[HSE06 with r2SCAN's spin-orbit shift] monolayer SiH stacked on monolayer PdSe2: calculated band gap of PdSe2 = 2.252 eV, calculated band gap of SiH = 2.907 eV
[HSE06 with r2SCAN's spin-orbit shift] monolayer MoTeSe stacked on monolayer HfSe2: calculated band gap of HfSe2 = 1.13 eV, calculated band gap of MoTeSe = 1.59 eV
[HSE06 with r2SCAN's spin-orbit shift] monolayer PbO stacked on monolayer In2Se3-tet: calculated band gap of In2Se3-tet = 1.50 eV, calculated band gap of PbO = 3.56 eV
[HSE06 with r2SCAN's spin-orbit shift] monolayer MoTeS stacked on monolayer MoSSe: calculated band gap of MoSSe = 1.94 eV, calculated band gap of MoTeS = 1.49 eV
[HSE06 with r2SCAN's spin-orbit shift] monolayer antimonene stacked on monolayer GaSe: calculated band gap of GaSe = 2.98 eV, calculated band gap of antimonene = 1.47 eV
[HSE06 with r2SCAN's spin-orbit shift] monolayer SiH stacked on monolayer HfNBr: calculated band gap of HfNBr = 2.97 eV, calculated band gap of SiH = 2.91 eV
[HSE06 with r2SCAN's spin-orbit shift] HfS3 on SnS: calculated band gap of SnS = 2.13 eV, calculated band gap of HfS3 = 1.94 eV
[HSE06 with r2SCAN's spin-orbit shift] HfS2 on Bi2Se3: calculated band gap of Bi2Se3 = 0.915 eV, calculated band gap of HfS2 = 2.01 eV
[HSE06 with r2SCAN's spin-orbit shift] HgI2 on WSe2: calculated band gap of WSe2 = 1.72 eV, calculated band gap of HgI2 = 2.56 eV
[HSE06 with r2SCAN's spin-orbit shift] monolayer CaI2 stacked on monolayer ZrS2: calculated band gap of ZrS2 = 1.98 eV, calculated band gap of CaI2 = 4.65 eV
[HSE06 with r2SCAN's spin-orbit shift] monolayer CdI2 stacked on monolayer Cu2WS4: calculated band gap of Cu2WS4 = 2.485 eV, calculated band gap of CdI2 = 3.116 eV
[HSE06 with r2SCAN's spin-orbit shift] monolayer WSSe stacked on monolayer HfSe2: calculated band gap of HfSe2 = 1.132 eV, calculated band gap of WSSe = 1.904 eV